When Rb3AuTe2 (R-3c, rhombohedral) is calculated with GGA-PBE, the calculated density is 4.11 g/cc, the E_compound − E_competing phases is -42 meV atom⁻¹ and the crystal binding energy relative to isolated atoms is 2.59 eV atom⁻¹.